| Formula | Space group | Method | Result |
|---|---|---|---|
| BeHg₂MgTe₄ | I4̄ | MACE-MPA-0 (machine-learned potential) | unit cell volume 519.1 Å³; number of formula units Z 2; volume per atom 32.44 Å³ |
| La₂Pd₆Sn | P3̄m1 | DFT (r2SCAN) | unit cell volume 180.1 Å³; number of formula units Z 1; volume per atom 20.01 Å³ |
| Ti4MoC4 | I4/m | MACE-MPA-0 (machine-learned potential) | unit cell volume (18 atoms) 201.3 Å³ |
| Ag₇AuPd₄ | P1̄ | DFT (r2SCAN) | unit cell volume (Z = 1) 196.9 Å³ |
| RhRuTi₂ | P4/mmm | PET-OMat-S (machine-learned potential) | unit cell volume 59.07 Å³; number of atoms in the cell 4; volume per atom 14.77 Å³ |
| AsSe2 | R-3m | HSE06+D3(BJ) | unit cell volume (hexagonal axes) 389.7 Å³; number of atoms in the cell 18; volume per atom 21.65 Å³ |
| LuAuGe | P63mc | MACE-MPA-0 (machine-learned potential) | unit cell volume 121.4 Å³; number of formula units Z 2 |
| HfZrTi2Si8 | Amm2 | DFT (r2SCAN) | unit cell volume 368.0 Å³; number of formula units Z 2 |